Computed values

crystal; space group; functional; reflectance (450 nm) [%]; reflectance (550 nm) [%]; reflectance (633 nm) [%]; reflectance (650 nm) [%]
intermetallic Sc5AgAl4; P4/mmm, no. 123; DFT-r2SCAN; 54; 58; 59; 58